Computed values

crystal & space group & system & method & result \\
\hline
trigonal PbSiGe2 & No. 156 & -1.5% uniaxial strain along [0001] & DFT-PBE & volume 27.1 Å³ per atom \\
monoclinic Rb4SnSeCl4 & No. 12 & - & r2SCAN+rVV10 & density 3.34 g/cm³; energy above competing phases 57 meV/atom; cohesive energy 3.34 eV/atom \\
rhombohedral Cs6TlPb8 & No. 148 & - & DFT (r2SCAN) & density 5.82 g/cm³; energy above competing phases 43 meV/atom; cohesive energy 2.23 eV/atom; states at Fermi level 0.11 per eV per atom \\
RbLu2F7 & I-4m2 & - & r2SCAN, of the electrons alone, at long wavelengths & refractive index 1.435; birefringence 0.014 \\
tetragonal BaCd2In2 & No. 139 & - & DFT (r2SCAN) & magnetic moment 0.00 μB per atom \\
cubic BAs & F-43m & -1.5% biaxial strain in the (001) plane & DFT (r2SCAN) & electron effective mass 0.28 electron masses \\
monoclinic Fr4Sn2S5 & No. 8 & - & the RPA on the volume (on PBEsol's orbitals) & volume by the RPA 39.44 Å³ per atom \\
GaP–GaAs alloy (20% GaAs) doped with Zn to 10^19.3 cm⁻³ and grown at 1000 °C at anion share 0.48 & - & - & HSE (33% exact exchange) with charged-cell correction & acceptor level 0.0427 eV \\
tetragonal LuB4 & No. 127 & - & PBEsol, Reuss's bound at 300 K & Reuss bulk modulus at 300 K by PBEsol 178.7 GPa \\
triclinic LaWO4Br & No. 2 & - & DFT (r2SCAN) & electronic permittivity by r2SCAN 3.50 \\
rhombohedral Rh4Ge3Sb6Te3 & No. 146 & - & DFT (r2SCAN) & density 7.56 g/cm³; energy above competing phases 46 meV/atom; cohesive energy 3.84 eV/atom \\
tetragonal CSiGe2 & No. 115 & - & DFT (LDA) & volume 16.0 Å³ per atom \\
Ta3Nb2C5 & C2/m & +2.4% biaxial strain in the (010) plane & PET-OMat-S (machine-learned potential) & energy relative to the unstrained cell 22.02 meV/atom; mean in-plane stress, positive in tension 12.79 GPa \\
tetragonal AlGaN2 & No. 115 & - & MACE-MPA-0 (machine-learned potential) & volume 11.2 Å³ per atom \\
rock-salt PbSe & No. 225 & +2.4% uniaxial strain along [001] & PET-OMat-S (machine-learned potential) & energy relative to the unstrained cell 5.002 meV/atom; uniaxial stress, positive in tension 2.136 GPa \\
trigonal Al4NbCN4 & No. 156 & - & DFT (r2SCAN) & density 4.18 g/cm³; energy above competing phases 86 meV/atom; cohesive energy 6.10 eV/atom; states at Fermi level 0.08 per eV per atom \\